formula  space group  functional  result
Sr₂NiO₄  Fd3̄m  r²SCAN  magnetic Curie temperature 105 K; magnetic transition temperature (MFA) 166 K; Weiss constant θ 166 K; magnon bandwidth 41 meV
CsMnGe₂Br₈  P1̄  r²SCAN+U+rVV10  magnetic Curie temperature 22 K; magnetic transition temperature (MFA) 50 K; Weiss constant θ 50 K; magnon bandwidth 13 meV; spin-wave stiffness coefficient 19 meV Å²; exchange stiffness parameter 0.08 pJ/m
VMo₃Cr₄  Pmmm  r²SCAN  magnetic Curie temperature 899 K; magnetic transition temperature (MFA) 1300 K